Crystal & Space group & Theory & Remark & Result & measured \\
\hline
triclinic Fe1 Mn2 O6 W1 & No. 1 & r2SCAN+U & - & convex hull distance ΔE_hull 33 meV/atom; mass per unit volume 6.53 g/cm^3 & - \\
CaPbCdBr6 & P-31c & r2SCAN+rVV10 & - & convex hull distance ΔE_hull 33 meV/atom; atomization energy per atom 3.16 eV per atom; mass per unit volume 4.80 g/cm^3; formation energy per atom including spin-orbit coupling -1.399 eV per atom & - \\
NaTl3Np3S8 & R-3m & r2SCAN+rVV10 & - & convex hull distance ΔE_hull 72 meV/atom; atomization energy per atom 4.52 eV per atom; mass per unit volume 6.51 g/cm^3; formation energy per atom including spin-orbit coupling -1.316 eV per atom & - \\
BaCa2(CO3)2F2 & Cmcm & r²SCAN & - & convex hull distance ΔE_hull 0.0 meV/atom; atomization energy per atom 5.96 eV per atom; mass per unit volume 3.63 g/cm^3 & density = 3.6 g/cm³ (podlesnoite, calculated from X-ray cell) \\
Cd2OS & I-42d & r²SCAN & - & convex hull distance ΔE_hull 72 meV/atom; atomization energy per atom 2.95 eV per atom; mass per unit volume 5.59 g/cm^3 & - \\
trigonal O6 Sr1 Tc1 Te1 & No. 149 & r²SCAN & - & convex hull distance ΔE_hull 2 meV/atom; atomization energy per atom 4.94 eV per atom; mass per unit volume 5.29 g/cm^3; formation energy per atom including spin-orbit coupling -1.889 eV per atom & - \\
orthorhombic ordered GeTe0.25Se0.75 & No. 31 & r2SCAN+rVV10 & - & convex hull distance ΔE_hull 69 meV/atom; atomization energy per atom 3.49 eV per atom; mass per unit volume 5.62 g/cm^3; formation energy per atom including spin-orbit coupling -0.126 eV per atom & - \\
monoclinic Mn1 O12 Ti1 V4 & No. 5 & r2SCAN+U & - & convex hull distance ΔE_hull 58 meV/atom; mass per unit volume 3.33 g/cm^3 & - \\
Cs3RbK2Cl6 & C2/m & r2SCAN+rVV10 & - & convex hull distance ΔE_hull 30 meV/atom; atomization energy per atom 3.36 eV per atom; mass per unit volume 2.95 g/cm^3 & - \\
HgZr4S8 & R-3m & r2SCAN+rVV10 & - & convex hull distance ΔE_hull 71 meV/atom; atomization energy per atom 5.38 eV per atom; mass per unit volume 3.67 g/cm^3; formation energy per atom including spin-orbit coupling -1.581 eV per atom & - \\
monoclinic Am1 Cs1 O8 W2 & No. 15 & r²SCAN & - & convex hull distance ΔE_hull 0.0 meV/atom; atomization energy per atom 6.09 eV per atom; mass per unit volume 8.43 g/cm^3; formation energy per atom including spin-orbit coupling -2.622 eV per atom & - \\
Li6OF4 & Cmcm & r²SCAN & - & convex hull distance ΔE_hull 61 meV/atom; atomization energy per atom 4.22 eV per atom; mass per unit volume 2.47 g/cm^3 & - \\
orthorhombic H1 I3 K1 Rb1 & No. 63 & r2SCAN+rVV10 & - & convex hull distance ΔE_hull 60 meV/atom; atomization energy per atom 2.50 eV per atom; mass per unit volume 3.41 g/cm^3; formation energy per atom including spin-orbit coupling -1.079 eV per atom & - \\
C14H12CuN2O10 & P-1 & r2SCAN+rVV10 & - & convex hull distance ΔE_hull 161 meV/atom; atomization energy per atom 5.14 eV per atom; mass per unit volume 1.96 g/cm^3 & - \\
trigonal Am2 O2 Se1 & No. 164 & r²SCAN & One compound that might be among its lowest competing phases, Am10OSe14 (structure by analogy, space group I4_1/acd, with 100 atoms in its primitive cell), went uncalculated, so the energy above the hull may be too low & convex hull distance ΔE_hull 0.0 meV/atom & - \\
orthorhombic Cd1 Cu1 F6 K1 & No. 74 & r²SCAN & - & convex hull distance ΔE_hull 14 meV/atom; atomization energy per atom 3.52 eV per atom; mass per unit volume 4.23 g/cm^3 & - \\
monoclinic CH6N5NaO3 & No. 15 & r2SCAN+rVV10 & - & convex hull distance ΔE_hull 246 meV/atom; atomization energy per atom 4.00 eV per atom; mass per unit volume 1.74 g/cm^3 & - \\
KLiSrCl4 & P21/m & r2SCAN+rVV10 & - & convex hull distance ΔE_hull 46 meV/atom; atomization energy per atom 3.87 eV per atom; mass per unit volume 2.52 g/cm^3 & - \\
monoclinic Ca3 Na2 Pa1 S6 & No. 12 & r²SCAN & - & convex hull distance ΔE_hull 8 meV/atom; atomization energy per atom 4.81 eV per atom; mass per unit volume 3.53 g/cm^3; formation energy per atom including spin-orbit coupling -2.101 eV per atom & - \\
orthorhombic Ca2 In2 O5 & No. 62 & r²SCAN & - & convex hull distance ΔE_hull 70 meV/atom; atomization energy per atom 4.98 eV per atom; mass per unit volume 5.07 g/cm^3 & - \\
cubic Cs1 H6 Ir1 K2 & No. 225 & r²SCAN & - & convex hull distance ΔE_hull 43 meV/atom; atomization energy per atom 2.77 eV per atom; mass per unit volume 4.11 g/cm^3; formation energy per atom including spin-orbit coupling -0.415 eV per atom & - \\
triclinic Ag1 Cl8 Cs1 Sb2 & No. 2 & r2SCAN+rVV10 & - & convex hull distance ΔE_hull 36 meV/atom; atomization energy per atom 2.90 eV per atom; mass per unit volume 3.65 g/cm^3; formation energy per atom including spin-orbit coupling -1.228 eV per atom & - \\
NaH2F3 & Pnma & r²SCAN & - & convex hull distance ΔE_hull 0.0 meV/atom; atomization energy per atom 3.56 eV per atom; mass per unit volume 2.09 g/cm^3 & - \\
K2V3O8 & P4bm & r2SCAN+U & - & convex hull distance ΔE_hull 0.0 meV/atom; mass per unit volume 2.87 g/cm^3 & - \\